| formula | symmetry | method | theoretical band gap [eV] |
|---|---|---|---|
| As2 Ge1 Sc4 Se1 | P2/m | HSE06 | 0.00 |
| Ba1 Ni1 | Cmcm | r²SCAN | 0.00 |